First-principles data

1. BiBaSbO6 [No. 163], K_Ba center: DD-RSH-CAM E(0/+) - E_VBM 1.79 eV, donor ionization energy (0/+) 3.15 eV, acceptor ionization energy (−/0) 2.15 eV, E_CBM - E(−/0) 2.79 eV
2. ZnCdHg2S4 [No. 121], Li_Cd center: r2SCAN with HSE06 band edges E(−/+) - E_VBM 0.26 eV, E_CBM - E(−/+) 1.11 eV
3. WCa3O6 [No. 148], Nb_W center, site 3b at 0 0 0.5: DD-RSH-CAM E(0/+) - E_VBM 2.29 eV, donor ionization energy (0/+) 4.16 eV, acceptor ionization energy (−/0) 2.31 eV, E_CBM - E(−/0) 4.14 eV
4. Sn2Al2Ca2O9 [No. 60], V_O center, site 8d at 0.01 0.23 0.93: r2SCAN with HSE06 band edges (remark: further charges may be stable) E(0/2+) - E_VBM 3.15 eV, E_CBM - E(0/2+) 1.69 eV
5. Ga2SrSi2O8 feldspar, Li_Sr center: DD-RSH-CAM (remark: further charges may be stable) acceptor ionization energy (−/0) 2.79 eV, E_CBM - E(−/0) 5.71 eV
6. β-Ga2Se3, V_Ga center, site 4a at 0 0.09 0: r2SCAN with HSE06 band edges E(−/+) - E_VBM 0.32 eV, E_CBM - E(−/+) 1.79 eV, E(2−/−) - E_VBM 1.51 eV, E_CBM - E(2−/−) 0.60 eV, E(3−/2−) - E_VBM 1.72 eV, E_CBM - E(3−/2−) 0.39 eV
7. Ba4TiSb4 [P42/nmc], O on Sb's site: r2SCAN+rVV10 with HSE06 band edges E(0/+) - E_VBM 0.93 eV, donor ionization energy (0/+) 0.15 eV
8. HfO2 glass, Mg_Hf center, mean over sites: HSE06 (remark: this method failed its lab check; a learned potential made the glass; the carrier often lies away from the defect) acceptor ionization energy (−/0) 2.37 eV, E_CBM - E(−/0) 3.25 eV, E(2−/0) - E_VBM 1.84 eV, E_CBM - E(2−/0) 3.77 eV
9. NbSe2Cl2 [No. 2], V_Cl center, site 2i at 0.42 0.85 0.22: HSE06 E(0/+) - E_VBM 1.09 eV, donor ionization energy (0/+) 0.79 eV, acceptor ionization energy (−/0) 1.15 eV, E_CBM - E(−/0) 0.73 eV
10. Ac3Si2S8I [No. 15], Zr_Ac center, site 8f at 0.2 0.38 0.68: r2SCAN+rVV10 with HSE06 band edges E(0/+) - E_VBM 2.06 eV, donor ionization energy (0/+) 1.95 eV, acceptor ionization energy (−/0) 3.15 eV, E_CBM - E(−/0) 0.86 eV
11. HgZn2Te3 [Cc], Te on Hg's site: DD-RSH-CAM E(2−/−) - E_VBM 1.34 eV, E_CBM - E(2−/−) 0.44 eV
12. HgAg2SiS4 [No. 31], P_Si center: HSE06 E(0/+) - E_VBM 1.64 eV, donor ionization energy (0/+) 0.02 eV
13. Ga2O3 glass, S_Ga center, mean over sites: HSE06 (remark: this method failed its lab check; a learned potential made the glass; often metastable) E(2+/3+) - E_VBM 3.75 eV, E_CBM - E(2+/3+) 0.00 eV, E(0/+) - E_VBM 3.82 eV, donor ionization energy (0/+) -0.07 eV
14. galena (PbS), Ta_i center: DD-RSH-CAM (remark: further charges may be stable) E(+/2+) - E_VBM 0.57 eV, E_CBM - E(+/2+) 0.00 eV, E(0/+) - E_VBM 0.57 eV, donor ionization energy (0/+) 0.00 eV
15. ZnAl2S4 [Fd-3m], Si on Al's site: r2SCAN with HSE06 band edges E(0/+) - E_VBM 2.60 eV, donor ionization energy (0/+) 0.83 eV, acceptor ionization energy (−/0) 2.94 eV, E_CBM - E(−/0) 0.50 eV
16. Al4SiO8 [No. 12], V_O center, site 4i at 0.36 0 0.54: DD-RSH-CAM (remark: further charges may be stable) E(0/2+) - E_VBM 5.13 eV, E_CBM - E(0/2+) 3.76 eV
17. AlInCu2Se4 [No. 82], Mg_Cu center, site 2c at 0 0.5 0.25: HSE06 E(0/+) - E_VBM 1.45 eV, donor ionization energy (0/+) 0.01 eV
18. sulvanite NbCu3Te4, W_Nb center: r2SCAN+rVV10 with HSE06 band edges (remark: further charges may be stable) E(0/+) - E_VBM 1.08 eV, donor ionization energy (0/+) 0.44 eV
19. ZnGaInO4 [No. 10], Sn_Ga–Zn_Ga complex, an ordered alloy: r2SCAN E(0/+) - E_VBM -0.10 eV
20. Ga3AlO6 [P-1], Mg on Al's site: DD-RSH-CAM (remark: further charges may be stable) acceptor ionization energy (−/0) 1.98 eV, E_CBM - E(−/0) 4.31 eV
21. Al2Sr3P4 [No. 15], Al_i center: HSE06 E(2+/3+) - E_VBM 1.24 eV, E_CBM - E(2+/3+) 0.73 eV, E(+/2+) - E_VBM 1.28 eV, E_CBM - E(+/2+) 0.69 eV, E(0/+) - E_VBM 1.58 eV, donor ionization energy (0/+) 0.40 eV
22. ZrBaO3 [No. 140], Zr_i center: r2SCAN with HSE06 band edges (remark: further charges may be stable) E(3+/4+) - E_VBM 3.55 eV
23. chalcopyrite GaAgSe2 [No. 122], Ga_i center: HSE06 (remark: further charges may be stable) E(0/+) - E_VBM 1.42 eV, donor ionization energy (0/+) 0.01 eV
24. Zn4CdSe4S [No. 44], Sm_Cd center: r2SCAN with HSE06 band edges (remark: 4f levels left out) E(0/+) - E_VBM 2.28 eV, donor ionization energy (0/+) 0.02 eV